First-principles data

hybrid DFT (HSE06) run on Cu2ZnTiS4 (space group I-4) finished: calculated minimum direct band gap = 2.19 eV
hybrid DFT (HSE06) run on InSn2Cl5 (space group I4/mcm, tetragonal) finished: calculated minimum direct band gap = 3.51 eV
DFT (r2SCAN) run on PO2 (space group Cm, monoclinic) finished: calculated minimum direct band gap = 5.52 eV
hybrid DFT (HSE06) run on LuHf2TaO8 (space group P1, triclinic) finished: calculated minimum direct band gap = 5.30 eV